{"formula": "AlSiP", "sg": "R3m", "case": "plane: (0 1 2), donors: 5, acceptors: 5, bias: 0.3", "xc": "Kwant, on bands from HSE06 with spin-orbit coupling", "remark": "or more, for an indirect gap, without phonons", "zero-bias specific tunnel resistance [log₁₀ of Ω cm²]": 5}